First-principles data

MnNi5Pd2 (space group I4/mmm); PBEsol; volume of the conventional unit cell: 187.4 Å³; number of formula units Z: 2; volume per atom: 11.71 Å³
Ni2Pt (space group Immm); r2SCAN; cell volume: 73.86 Å³; number of formula units Z: 2
SrMgAg4Al2 (space group R-3m); r2SCAN; unit cell volume (hexagonal axes): 494.6 Å³; number of formula units Z: 3
CsRbLi2I4 (space group Imm2); PBEsol; unit cell volume (16 atoms): 634.7 Å³
dicobalt silicide (space group Pnma); MACE-MPA-0 (machine-learned potential); unit cell volume: 127.4 Å³; number of formula units Z: 4
HfV3P2 (space group I4mm); HSE06; volume of the unit cell: 165.6 Å³; number of atoms in the cell: 12
strontium diazenide (space group Pa-3); PBE; unit-cell volume: 209.2 Å³; number of formula units Z: 4
Ag2Li2SrP2 (space group R-3m); PBEsol; volume of the conventional unit cell (hexagonal axes, Z = 3): 377.3 Å³
Ba2SnZrO6 (space group P4/mmm); r2SCAN; volume of the unit cell (Z = 1): 145.2 Å³; volume per atom: 14.52 Å³
TiZn3Ga2 (space group P4/mmm); r2SCAN; cell volume V (Z = 2): 176.6 Å³; volume per atom: 14.72 Å³
AgAuTl2Te8 (space group P-1); HSE06; unit cell volume (12 atoms): 386.6 Å³
TlGeI3 (space group Cmcm); LDA; cell volume (20 atoms): 666.8 Å³